First-principles data

With r2SCAN, we obtain for Rh₂VGe (rhodium vanadium germanide) (space group I4/mmm) a bulk modulus B of 226 GPa. Calculations on NbRuRhAu intermetallic (space group Pmmm) with r2SCAN yield a bulk modulus B of 249 GPa. Calculations on La2Zn3Ge (space group Pmm2) with PBEsol yield a bulk modulus B of 68 GPa. With r2SCAN, we obtain for Ag2Au3Al (space group Cmmm) a bulk modulus B of 124 GPa.